Simulation summary

[r2SCAN meta-GGA] CoMn5 [Cmmm]: elastic constant C44 = 103 GPa, elastic constant C55 = 35.4 GPa, elastic constant C66 = 106 GPa
[r2SCAN meta-GGA] C12H26S2 [P-1]: r2SCAN-calculated gap in the absence of spin-orbit effects = 4.71 eV
[r2SCAN with HSE06 band edges] Al2CS [I-42d], Co_Al defect, in the growth that favours it most: formation energy for E_F in the middle of the band gap = 3.08 eV
[r2SCAN+rVV10] La2Ba9S12 [C2/m]: m_h at 3° to the (100) plane normal = 3.3 m₀, hole effective mass along the b axis = 3.6 m₀, hole band mass in a direction inclined at 3° to [001] = 5.7 m₀
[r2SCAN meta-GGA] Hg2KRb3F9 [P-3m1]: average atomic basin volume of rubidium from Bader analysis = 28.5 Å^3, average atomic basin volume of potassium from Bader analysis = 17.0 Å^3, average atomic basin volume of mercury from Bader analysis = 16.4 Å^3, average atomic basin volume of fluorine from Bader analysis = 17.1 Å^3
[r2SCAN+rVV10] Cr2Sn2S5 [P2/c]: E_f = -0.78 eV atom⁻¹
[r2SCAN with HSE06 band edges] Na5Hf2F13 [C2/m], O on F's site, site 2d at 0 0.5 0.5: (+/0) thermodynamic transition level above the valence band edge = 1.81 eV, (+/0) thermodynamic transition level below the conduction band edge = 7.21 eV, (0/−) thermodynamic transition level above the valence band edge = 3.85 eV, (0/−) thermodynamic transition level below the conduction band edge = 5.17 eV
[r2SCAN+U+rVV10] CoB2O3F(NO3) [R3] (remark: the magnetic order is undecided): largest atomic magnetic moment = 2.61 Bohr magnetons, volume magnetization μ_0M = 0.30 T, energy of the lowest non-ferromagnetic order relative to the ferromagnetic state = 0.0 meV per magnetic atom
[DFT (PBEsol)] PtRuMoW [Ama2]: E_f = -0.02 eV atom⁻¹
[r2SCAN+rVV10] C7H12O10SZn [Cc]: ⟨q_Bader⟩(Zn) = 1.46 e, ⟨q_Bader⟩(H) = 0.51 e, ⟨q_Bader⟩(C) = 0.30 e, ⟨q_Bader⟩(O) = -1.30 e, ⟨q_Bader⟩(S) = 3.36 e
[r2SCAN meta-GGA] ordered MgSe0.2S0.8 [I4/mmm]: in-plane (ab) hole effective mass = 0.96 m₀, m_h* along c = 1.3 m₀
[r2SCAN meta-GGA] Ir2TbB2 [Fddd]: perceptual lightness L* = 67, a* = 0.00, color parameter b* = -5, C* = 5
[r2SCAN meta-GGA] CsCl-type TlCa [Pm-3m]: thallium 6s occupation number per atom = 1.7, DOS-weighted average of E − E_F over occupied Tl 6s states = -6.62 eV, thallium 6p occupation number per atom = 2.7, DOS-weighted average of E − E_F over occupied Tl 6p states = -1.49 eV
[r2SCAN+U+rVV10] VK2Br6 [C2/m]: conduction-band density-of-states effective mass = 1.4 m₀, effective DOS N_c (T = 300 K) = 3.9e+19 cm^-3, CB1–CB2 separation within the CBM spin channel = 0.11 eV, separation between E_c↑ and E_c↓ = 1.02 eV, m_h* = 1.9 m₀, m_dh* = 2.9 m₀
[DSH] HgS [Pnma]: calculated smallest direct gap = 3.225 eV; vs expt.: HgS (P3121): band gap 2.1 eV (red form)
[r2SCAN+rVV10] Pd (111) on a rock salt-structured BaO (110) substrate: interfacial distance = 2.32 Å
[r2SCAN+rVV10 with HSE06 band edges] Ia-3 La2O3(110) on P-43m Cu3NbSe4(110): valence band discontinuity ΔE_v (positive if higher in the film) = -1.18 eV, conduction band discontinuity ΔE_c (positive if higher in the film) = 1.58 eV
[r2SCAN+rVV10] alpha-BeI2 [Ibam]: convex hull distance ΔE_hull = 13 meV per atom, cohesive energy per atom = 2.90 eV atom⁻¹, ρ_calc = 4.28 g/cm3, ΔE_f with SOC = -0.618 eV atom⁻¹; vs expt.: density 4.325 g/cm³ (orthorhombic, 298 K); BeI2 (phase not stated): cohesive energy 165.6 kcal/mol (298 K), formation enthalpy -192.5 kJ/mol, or -0.665 eV/atom (298.15 K)
[r2SCAN+rVV10] WO2Cl2 [Pmc2_1]: V_zz(W) = 19.2 ×10²¹ V/m², EFG asymmetry (W) = 0.75, V_zz(Cl) = 13.2 ×10²¹ V/m², EFG asymmetry (Cl) = 0.01, unsigned quadrupole coupling constant (QCC) of Cl = 26.1 MHz, frequency of the uppermost Cl NQR line = 13.1 MHz
[r2SCAN+SOC] SnCa2O4 [Cmce], holes: peak thermoelectric power factor per relaxation time at 300 K = 25 ×10¹⁰ W/(m K² s), peak thermoelectric power factor per relaxation time at 600 K = 34 ×10¹⁰ W/(m K² s), peak thermoelectric power factor per relaxation time at 900 K = 36 ×10¹⁰ W/(m K² s)
[r2SCAN+rVV10] H4O5S [P2_1/c]: bulk modulus K = 23 GPa
[r2SCAN+U] NaMnSi2O6 [C2/c], at 600 K: lattice thermal conductivity along the a axis within a single 100 nm grain = 3.1 W m-1 K-1, b-axis lattice thermal conductivity of a single 100 nm grain = 3.2 W m-1 K-1, grain-interior phonon thermal conductivity parallel to c at 100 nm grain size = 4.6 W m-1 K-1
[DD-RSH-CAM] α-PbO2-type SnO2, Al_Sn defect (remark: further charges may be stable): (0/−) thermodynamic transition level above the valence band edge = 2.40 eV, (0/−) thermodynamic transition level below the conduction band edge = 1.91 eV
[r2SCAN meta-GGA] YbAl2Ge2 [P-3m1]: resistivity × MFP, worst axis = 48.9 ×10⁻¹⁶ Ω m²